Calculated properties

formula & symmetry & functional & result \\
\hline
Ag$_{2}$Y$_{2}$GeSi & No. 187 & DFT (r2SCAN) & volume of the conventional unit cell 126.1 Å³; number of formula units Z 1 \\
MnLa$_{3}$ON$_{4}$ & No. 140 & r2SCAN+U & volume of the conventional unit cell 525.2 Å³; number of formula units Z 4 \\
Ag$_{2}$Au$_{2}$CaSr & No. 12 & DFT (PBEsol) & volume of the conventional unit cell 281.1 Å³; number of formula units Z 2 \\
Ag$_{5}$Os$_{4}$Re$_{5}$Hf$_{12}$ & No. 83 & DFT (r2SCAN) & volume of the conventional unit cell (26 atoms) 463.1 Å³ \\